Calculated properties

Q: What does r2SCANh give for CdGa₁₈P₁₈S in R3, rhombohedral?
A: The electronic permittivity is 8.77, the lowest optical vibration at Γ is 73 cm⁻¹ and the highest vibration at Γ, with the longitudinal shift is 406 cm⁻¹.

As measured, TiO2 (phase not stated) has a refractive index of 2.58 and a size of the birefringence of 0.287 (single crystal). As measured, TiO2 (rutile, P42/mnm) has an electronic permittivity of 7.33 (low temperature).
Q: What does HSE06 hybrid DFT give for TiO₂(B) in C2/m, monoclinic?
A: The electronic permittivity is 4.98, the refractive index is 2.23, the birefringence is 0.070, the reflectance below the gap is 0.145 and the electronic polarisability is 4.86 Å³ per formula unit.

Experimentally, CdS (F-43m) has an electronic permittivity of 5.27 (zincblende) and a refractive index of 2.5 (hawleyite, at 589 nm). Experimentally, CdS (P63mc) has a size of the birefringence of 0.018 (single crystal, at 650 nm).
Task: estimate the HSE06 hybrid DFT result for zinc-blende CdS in F-43m.
Answer: electronic permittivity 5.15, refractive index 2.27, birefringence 0.000, reflectance below the gap 0.151 and electronic polarisability 7.04 Å³ per formula unit

Task: estimate the r2SCAN and r2SCAN+rVV10 result for SrSe₂ in I4/mcm, tetragonal.
Answer: electronic permittivity 6.16, ionic permittivity 3.91, refractive index 2.48, birefringence 0.448, reflectance below the gap 0.181 and electronic polarisability 12.4 Å³ per formula unit

Q: What does HSE06 hybrid DFT give for PrTaO₄ in P2₁/c, monoclinic?
A: The electronic permittivity is 4.37, the refractive index is 2.09, the birefringence is 0.043, the reflectance below the gap is 0.124 and the electronic polarisability is 10.2 Å³ per formula unit.

Q: What does r2SCAN+U and PBEsol+U give for V₄O₉ in C2/m, monoclinic?
A: The electronic permittivity is 5.02, the ionic permittivity is 4.37, the refractive index is 2.24, the birefringence is 0.240, the reflectance below the gap is 0.146 and the electronic polarisability is 24.0 Å³ per formula unit.

Q: What does HSE06 hybrid DFT give for K2PtSe2 in Immm?
A: The electronic permittivity is 5.34, the refractive index is 2.31, the birefringence is 0.901, the reflectance below the gap is 0.157 and the electronic polarisability is 18.6 Å³ per formula unit.

Task: estimate the HSE06 hybrid DFT result for CuPt₂F₁₂ in P-1, triclinic.
Answer: electronic permittivity 5.46, refractive index 2.34, birefringence 1.325, reflectance below the gap 0.161 and electronic polarisability 25.6 Å³ per formula unit

Task: estimate the r2SCAN meta-GGA result for BaSr₃Si₂ in Pmc2₁, orthorhombic.
Answer: electronic permittivity 13.6, ionic permittivity 15.7, refractive index 3.69, birefringence 0.236, reflectance below the gap 0.329 and electronic polarisability 40.3 Å³ per formula unit

Task: estimate the r2SCAN meta-GGA result for Ag₂CuAsO₄ in P1, triclinic.
Answer: electronic permittivity 6.28, ionic permittivity 5.20, refractive index 2.51, birefringence 0.174, reflectance below the gap 0.185 and electronic polarisability 16.4 Å³ per formula unit

Task: estimate the HSE06 hybrid DFT result for Ba2Sr3CaMg2Si4O16 in Pm.
Answer: electronic permittivity 3.06, refractive index 1.75, birefringence 0.039, reflectance below the gap 0.074 and electronic polarisability 35.2 Å³ per formula unit

Task: estimate the r2SCAN and r2SCAN+rVV10 result for Sc₂TeSe₂ in Immm, orthorhombic.
Answer: electronic permittivity 9.80, ionic permittivity 10.9, refractive index 3.13, birefringence 0.348, reflectance below the gap 0.266 and electronic polarisability 23.6 Å³ per formula unit

Q: What does r2SCAN and r2SCAN+rVV10 give for YPSe4 in P-1?
A: The electronic permittivity is 6.07, the ionic permittivity is 2.81, the refractive index is 2.46, the birefringence is 0.359, the reflectance below the gap is 0.179 and the electronic polarisability is 24.3 Å³ per formula unit.

Task: estimate the r2SCAN meta-GGA result for PbYCuS₃ in Pnma, orthorhombic.
Answer: electronic permittivity 8.64, refractive index 2.94, birefringence 0.134, reflectance below the gap 0.242, electronic polarisability 22.4 Å³ per formula unit and highest polar longitudinal frequency 306 cm-1

Q: What does HSE06 hybrid DFT give for Sr₂SnO₄ in Pbam, orthorhombic?
A: The electronic permittivity is 3.53, the refractive index is 1.88, the birefringence is 0.065, the reflectance below the gap is 0.093 and the electronic polarisability is 11.3 Å³ per formula unit.

Q: What does r2SCAN and r2SCAN+rVV10 give for NaBaSbS₃ in P2₁/c, monoclinic?
A: The electronic permittivity is 5.15, the ionic permittivity is 5.21, the refractive index is 2.27, the birefringence is 0.154, the reflectance below the gap is 0.151 and the electronic polarisability is 22.4 Å³ per formula unit.